First-principles data

With r2SCANh, we obtain for PdTi7Si16O48 (No. 3) a volume of the conventional unit cell (72 atoms) of 828.0 Å³.
With r2SCAN, we obtain for Sr3Ir2O9 (No. 166) a volume of the conventional unit cell (hexagonal axes, Z = 3) of 530.9 Å³.
With PBE, we obtain for CeMn2Si2 (No. 139) a volume of the conventional unit cell (10 atoms) of 161.3 Å³.
Calculations on K2ReI6 (No. 225) with PBE (remark: not the ground state) yield a volume of the conventional unit cell of 1524 Å³ and a number of formula units Z of 4.
Calculations on ZnMgSeTe (No. 156) with PBE yield a volume of the conventional unit cell of 114.6 Å³, a number of formula units Z of 1 and a volume per atom of 28.64 Å³.
With r2SCAN, we obtain for LiLa(CN2)2 (No. 11) a volume of the conventional unit cell of 200.3 Å³ and a number of atoms in the cell of 16.
Calculations on ZrNi5Ag2 (No. 139) with MACE-MPA-0 (machine-learned potential) yield a volume of the conventional unit cell (Z = 2) of 220.5 Å³.
Calculations on Pd2SeBr2 (No. 119) with r2SCAN yield a volume of the conventional unit cell (10 atoms) of 254.8 Å³.